{"compound": "Zr3Ti3Ta2N2", "space_group": "Fmmm", "method": "HSE06", "unit cell volume (40 atoms) [Å³]": 644.8}
{"compound": "AuNi4", "space_group": "Immm, no. 71", "method": "r²SCAN", "unit cell volume (Z = 2) [Å³]": 120.4, "volume per atom [Å³]": 12.04}
{"compound": "Ba3WO6 (tribarium tungstate)", "space_group": "Fm-3m, no. 225", "method": "r²SCAN", "unit cell volume (40 atoms) [Å³]": 694.0, "volume per atom [Å³]": 17.35}
{"compound": "CsKAuAs", "space_group": "Ama2", "method": "PET-MAD-S 1.6 (machine-learned potential)", "unit cell volume (Z = 4) [Å³]": 541.0}
{"compound": "RuTa5", "space_group": "P4/mmm, no. 123", "method": "r2SCAN+SOC", "unit cell volume (6 atoms) [Å³]": 103.1}
{"compound": "MgS2", "space_group": "Pa-3, no. 205", "method": "HSE06", "unit cell volume [Å³]": 226.0, "number of formula units Z": 4}
{"compound": "LaPaRb2Te4", "space_group": "P2/m, no. 10", "method": "r2SCAN+rVV10", "unit cell volume (8 atoms) [Å³]": 312.7}
{"compound": "rhombohedral scandium fluoride", "space_group": "R-3c, no. 167", "method": "r²SCAN", "unit cell volume (hexagonal axes, Z = 6) [Å³]": 391.2}
{"compound": "ScHfTc2", "space_group": "Fm-3m", "method": "r²SCAN", "unit cell volume (Z = 4) [Å³]": 271.4}
{"compound": "GaMn2S8Ti3", "space_group": "R-3m, no. 166", "method": "MACE-MPA-0 (machine-learned potential)", "remark": "not the ground state", "unit cell volume (hexagonal axes, Z = 3) [Å³]": 797.6, "volume per atom [Å³]": 18.99}
{"compound": "CeKNbO6Sr", "space_group": "F-43m, no. 216", "method": "r2SCAN+rVV10", "unit cell volume (40 atoms) [Å³]": 591.2}
{"compound": "ordered RbCl0.2I0.8", "space_group": "Immm, no. 71", "method": "PET-MAD-S 1.6 (machine-learned potential)", "unit cell volume (20 atoms) [Å³]": 950.0, "volume per atom [Å³]": 47.50}